At the r2SCAN+rVV10 level, As1 Ba1 Cd1 P1 Sr1 (Cmc2₁, #36) shows a bulk modulus of 45 GPa.
At the r2SCAN+U level, Cs3 Mn3 O16 V4 (P1̄, #2) shows a bulk modulus of 38 GPa.
According to r2SCAN+rVV10, Ga1 P1 Sn1 Sr2 (P2₁/m, #11) has a bulk modulus of 37 GPa.
At the r2SCAN meta-GGA level, Ba5 Mg1 (Cmmm, #65) shows a bulk modulus of 10 GPa.
At the r2SCAN meta-GGA level, CuAu-ordered CuInS₂ shows a bulk modulus of 74 GPa. Experiment gives CuInS2 (chalcopyrite, I-42d) a bulk modulus of 71.1 GPa.
According to r2SCAN meta-GGA, Ba1 Mg1 Rh2 (R3̄m, #166) has a bulk modulus of 64 GPa.
According to MACE-MPA-0 (machine-learned potential), Co4 Mo1 Pt1 (F4̄3m, #216) has a bulk modulus of 219 GPa.
At the r2SCAN+D4 level, As1 Ge8 Te1 (Cmc2₁, #36) shows a bulk modulus of 36 GPa.
According to r2SCAN+rVV10, delafossite AgInO2 (R-3m) has a bulk modulus of 132 GPa.
According to vdW-DF-cx, zhangpeishanite (BaClF) has a bulk modulus of 47 GPa. In experiments on it, the bulk modulus is 62 GPa.
According to r2SCAN meta-GGA, Ge1 P1 Ta4 (P4/mcc, #124) has a bulk modulus of 225 GPa.
At the r2SCAN meta-GGA level, Co1 Ga1 Ge1 Ru1 (F4̄3m, #216) shows a bulk modulus of 196 GPa.
According to PET-OMAD-S (machine-learned potential), Rh3 Si1 (I4/mcm, #140) has a bulk modulus of 255 GPa.
At the r2SCAN meta-GGA level, Ni6 Zn1 Zr2 (C2/m, #12) shows a bulk modulus of 183 GPa.
At the r2SCAN meta-GGA level, Au1 Cu1 Ga1 Mg1 (F4̄3m, #216) shows a bulk modulus of 106 GPa.
According to r2SCAN meta-GGA, sternbergite (AgFe2S3) (Cmce) has a bulk modulus of 39 GPa.